{"compound": "Cd4Mg4Se7Te", "space_group": "Pmm2", "method": "PET-OMat-S (machine-learned potential)", "conventional cell volume (16 atoms) [Å³]": 466.7}
{"compound": "CoO6PdSr", "space_group": "#149", "method": "BEEF-vdW", "unit-cell volume (9 atoms) [Å³]": 122.9}
{"compound": "Cs2PbTl2", "space_group": "#15", "method": "r2SCAN", "unit cell volume (20 atoms) [Å³]": 916.8}
{"compound": "fcc silver", "method": "WC", "unit cell volume (4 atoms) [Å³]": 67.48}
{"compound": "CNb2O3Zr2", "space_group": "#65", "method": "r2SCAN", "unit cell volume [Å³]": 188.0, "number of formula units Z": 2}
{"compound": "CN2Zr4", "space_group": "#139", "method": "PET-OMat-S (machine-learned potential)", "unit-cell volume (Z = 2) [Å³]": 199.0}
{"compound": "LuCuO2", "space_group": "P63/mmc", "method": "SevenNet-l3i5 (machine-learned potential)", "cell volume (Z = 2) [Å³]": 116.2}
{"compound": "LiFeF4", "space_group": "I41md", "method": "HSE06", "cell volume (24 atoms) [Å³]": 261.6, "volume per atom [Å³]": 10.90}